Formula, Space group, Case, Method, Density of electronic states g(E) within roughly 0.2 eV on either side of the Fermi level [states/eV per atom]
rhombohedral Ga5N2PAs2, R3m, keeping the Al5N2PAs2 lattice, PBEsol, 0.085